Compound & Symmetry & Method & Remark & Result \\
\hline
trigonal SrMn2Bi2 & P-3m1 & PBEsol & not the ground state & elastic constant C13 28.10 GPa; elastic constant C33 63.47 GPa; elastic constant C44 16.01 GPa; max. atomic spin moment m_s 4.104 μB; isotropic Poisson ratio (VRH) 0.322; polycrystalline P-wave velocity 2.406 km s⁻¹ \\
rhombohedral ThOHCl & R-3m & rVV10 & - & elastic constant C13 15.98 GPa; elastic constant C33 48.00 GPa; elastic constant C44 13.26 GPa; isotropic Poisson ratio (VRH) 0.247 \\
tetragonal Ti2AlSi & P4/mmm & HSE06 & - & elastic constant C13 87.75 GPa; elastic constant C33 238.0 GPa; elastic constant C44 129.2 GPa; isotropic Poisson ratio (VRH) 0.230; polycrystalline P-wave velocity 7.916 km s⁻¹; isotropic aggregate V_S 4.686 km s⁻¹ \\
Y2ZnGa & P4/mmm & PBEsol & - & elastic constant C13 54.48 GPa; elastic constant C33 105.9 GPa; elastic constant C44 57.45 GPa; directionally averaged bare plasma frequency 3.453 eV; bare in-plane plasma frequency ω_p,ab 3.604 eV; bare c-axis plasma frequency ω_p,c 3.130 eV \\